formula & symmetry & case & theory & result \\
\hline
monoclinic Ta5NbC6(131) surface & C2/m, no. 12 & outermost layer Ta5NbC6, subsurface Ta5NbC6 & r2SCAN meta-GGA & Δz of surface C (positive away from the slab center) 0.06 angstrom; Δz of surface Ta (positive away from the slab center) -0.13 angstrom; Δz of surface Nb (positive away from the slab center) -0.13 angstrom \\
monoclinic Sr2PtIn2(001) surface & C2/m, no. 12 & outermost layer In, subsurface Sr & r2SCAN meta-GGA & Δz of surface In (positive away from the slab center) -0.10 angstrom \\
orthorhombic Cu3Al(001) surface & Pmmn, no. 59 & outermost layer 2 Cu, subsurface CuAl & r2SCAN meta-GGA & Δz of surface Cu (positive away from the slab center) -0.14 angstrom \\
monoclinic Rb2GeS3(20-1) surface & C2/m, no. 12 & outermost layer Rb, subsurface S & r2SCAN+rVV10 & Δz of surface Rb (positive away from the slab center) -0.40 angstrom \\